Simulation summary

[r²SCAN+rVV10] Rb2TcBrCl5 [I4mm]: mean spins with what they induce (Tc) = 3 μB
[r2SCAN] CoHC5O4 [C2/m]: mean spins with what they induce (Co) = 3 μB
[r2SCAN] ScVRu [Cmcm]: mean spins with what they induce (V) = 1.09 μB
[r2SCAN] AgSeO3 [P2_1/m]: mean spins with what they induce (Ag) = 0.42 μB